First-principles data

When C4H7N3O (P21/c, No. 14) is calculated with r²SCAN+rVV10, the energy spacing of the two uppermost valence bands is 0.00 eV.
We ran PBEsol+SOC on Fe2Ni9Si (P4/mmm, No. 123) and found that its net magnetic moment μ is 0.81 μ_B/atom.
We ran r2SCAN meta-GGA on Ba2PdAu4Ga3 (P-4m2, No. 115) and found that its reflectivity (450 nm) is 59 %, its reflectivity (550 nm) is 58 %, its reflectivity (633 nm) is 62 % and its reflectivity (650 nm) is 62 %.
When Tl2TaBr2Cl4 (C2/m) is calculated with HSE06 hybrid DFT, the calculated E_g^dir is 1.41 eV.
When the dilute limit of Sb doping in Ta (Im-3m, No. 229) is calculated with r2SCAN meta-GGA (remark: it replaces Ta), the solution energy referenced to the solute's elemental chemical potential is -0.46 eV, the solution energy E_sol at solute saturation is 0.67 eV, the volume change ΔV is 2.4 Å³ per solute atom and the vacancy–solute binding energy at the most strongly binding neighbor site is 0.45 eV.
We ran r2SCAN meta-GGA on Sc5GaAl4 (P4/mmm, No. 123) (remark: metallic, and in good metals electrons carry most of the heat) and found that its Pugh's ratio B/G is 1.85, its longitudinal speed of sound is 6.33 km s⁻¹, its transverse speed of sound is 3.55 km s⁻¹, its average sound velocity is 3.95 km s⁻¹, its T_D is 440 K and its lower limit of lattice thermal conductivity is 1.0 W/(m·K).
When KPb4O8 (Cm, No. 8) is calculated with r2SCAN meta-GGA, the density of states at the Fermi level with spin-orbit coupling is 0.11 per eV per atom.
When Nd3GaO6 (Cmc21) is calculated with r2SCAN meta-GGA, the shear modulus G is 56.2 GPa, the E is 148 GPa, the ν is 0.32, the theoretical density is 6.65 g/cm³, the K is 136 GPa and the universal anisotropy factor A_U is 0.26.
We ran r2SCAN meta-GGA on the 151Eu Mössbauer resonance in EuZnPH (P63mc, No. 186) and found that its Eu isomer shift relative to EuF3 is -10.4 mm/s, its Mössbauer quadrupole coupling of europium is -1.66 mm/s, its zz component of the Eu electric-field-gradient tensor in its principal axis system is -1.32 ×10²¹ V/m² and its η_Q(Eu) is 0.00.
We ran HSE06 hybrid DFT on Y4LiZn (P4/mmm) and found that its bulk modulus B is 42 GPa.
We ran r2SCAN meta-GGA on CaLa5Sn3 (P63/mcm) (remark: metallic, and in good metals electrons carry most of the heat) and found that its Pugh's ratio B/G is 1.83, its longitudinal speed of sound is 3.56 km s⁻¹, its transverse speed of sound is 2.00 km s⁻¹, its average sound velocity is 2.23 km s⁻¹, its T_D is 208 K and its lower limit of lattice thermal conductivity is 0.42 W/(m·K).
We ran r2SCAN meta-GGA on Cu6Zn3Ga (P21/m, No. 11) and found that its second-order elastic constant C11 is 210 GPa, its second-order elastic constant C12 is 125 GPa, its second-order elastic constant C13 is 79.4 GPa, its second-order elastic constant C22 is 175 GPa, its second-order elastic constant C23 is 116 GPa and its second-order elastic constant C33 is 222 GPa.
We ran r²SCAN+rVV10 on C11H15CrN2O10 (C2/c, No. 15) and found that its avg. Bader vol. (N) is 11.9 Å³, its avg. Bader vol. (H) is 4.5 Å³, its avg. Bader vol. (Cr) is 7.9 Å³, its avg. Bader vol. (C) is 7.7 Å³ and its avg. Bader vol. (O) is 16.1 Å³.
When Cs2SrAs2O6 (R-3m) is calculated with r2SCAN meta-GGA, the average volume per atom is 19.7 Å³/atom.
We ran HSE06 hybrid DFT on O vacancy in amorphous SrTiO3 (mean over sites) (remark: this method failed its lab check; a learned potential made the glass) and found that its (2+/+) level relative to the valence band maximum is 3.71 eV and its (2+/+) level's depth below the conduction band minimum is 1.10 eV.
We ran r²SCAN with HSE06 band edges on Ag vacancy in Ag2Zn3F8 (C2/m) (remark: further charges may be stable; Its formation energy is below zero at every Fermi level, so either the crystal takes up this defect in bulk, or a competing phase that would limit it isn't listed) and found that its (0/-) level relative to the valence band maximum is 1.97 eV and its (0/-) level's depth below the conduction band minimum is 1.63 eV.
When N on Sn's site in Heusler Ru2TiSn (Fm-3m) (in the growth that favours it most) is calculated with r²SCAN with HSE06 band edges, the formation energy E_f of the defect with charge -1 for a Fermi level at the top of the valence band is 4.62 eV.
We ran r2SCAN meta-GGA on Hf2GaAl (P21/m, No. 11) and found that its magnitude of the Al quadrupole coupling constant is 6.52 MHz and its highest Al NQR frequency is 1.89 MHz.
We ran r2SCAN meta-GGA on the 193Ir Mössbauer resonance in Ti4WIr3 (P4/mmm, No. 123) and found that its site-averaged isomer shift δ_IS (rel. to Ir metal) is 1.30 mm/s.
We ran r2SCAN meta-GGA on the Zr13S24 (001) surface (P-1, No. 2) (S (out of 4 S) termination above half a plane of Zr, 3 S (out of 4 S), 2 Zr, 4 S, 2 Zr, 4 S and 3 Zr) and found that its isotropic part of the surface stress tensor (positive for tension) is 0.1 N/m.
We ran r²SCAN+rVV10 on C18H18ClNO (P-1, No. 2) and found that its CBM effective mass is 5.30 mₑ.
When Pt12ZnIn3 (P4/mmm) is calculated with r2SCAN meta-GGA, the NN Pt–Pt separation is 2.74 angstrom, the NN Pt–Zn separation is 2.74 angstrom and the NN Pt–In separation is 2.82 angstrom.
We ran r2SCAN meta-GGA on Cs2Pu3O8(SeO3)2 (P-1, No. 2) and found that its spontaneous magnetization is 0.17 T.
We ran HSE06 hybrid DFT on Dy3WO6(BO3) (P63, No. 173) (remark: 4f levels left out) and found that its calculated E_gap is 4.87 eV.
We ran r²SCAN shifted to the HSE06 gap on CeGdO2Te (I4mm, No. 107) and found that its calculated absorption threshold measured from the band-gap energy is 0.09 eV, its threshold energy for direct absorption of 10 per micrometer is 3.92 eV, its absorption coefficient at 589 nm from direct transitions is 0.00 per μm and its photovoltaic efficiency limit of a 0.5 μm film from direct optical transitions is 11.5 %.
We ran r2SCAN meta-GGA on La3Au4Ge4 (C2/m) and found that its bandgap calculated with spin–orbit coupling (SOC) is 0.00 eV.
When Ti2Rh4SiGe (Cmmm, No. 65) ((001) in-plane biaxial strain of +0.75%) is calculated with PET-OMat-S (machine-learned potential), the average volume per atom is 14.3 Å³/atom.
When Ba2YInSe5 (Cmc21, No. 36) is calculated with r²SCAN+rVV10, the highest phonon frequency ω_max is 251 cm-1, the ⟨ω_ph⟩ is 121 cm-1, the θ_D (from mean phonon frequency) is 231 K, the largest frequency gap in the phonon band structure is 11 cm-1, the zero-point vibrational energy is 22.4 meV atom⁻¹ and the isochoric specific heat capacity (298 K) is 0.249 kJ/(kg K).
When V3Rh3Pd2 (Immm, No. 71) is calculated with r2SCAN meta-GGA, the NN V–Rh separation is 2.63 angstrom and the NN Pd–Pd separation is 2.67 angstrom.
We ran r2SCAN meta-GGA on MnFeAl (P4/nmm) and found that its avg. Bader vol. (Mn) is 14.8 Å³, its avg. Bader vol. (Fe) is 14.6 Å³ and its avg. Bader vol. (Al) is 10.8 Å³.
When a La vacancy in double perovskite La2ZnPtO6 (optimal growth conditions for forming the defect) is calculated with r²SCAN with HSE06 band edges (remark: further charges may be stable), the formation energy E_f of the defect with charge -2 for a Fermi level at the top of the valence band is 6.08 eV and the formation energy E_f of the defect with charge -3 for a Fermi level at the top of the valence band is 6.96 eV.
When ZrW3N4 (Pm-3m, No. 221) is calculated with PBEsol+DMFT at 600 K, paramagnetic, the DMFT mass enhancement is 1.17, the DMFT electronic specific heat coefficient per formula unit is 11.5 mJ/(mol K²), the equal-time local moment from DMFT is 1.642 μ_B, the long-time μ_loc (DMFT) is 0.17 μ_B and the gap in the paramagnetic DMFT spectral function is 0.0 eV.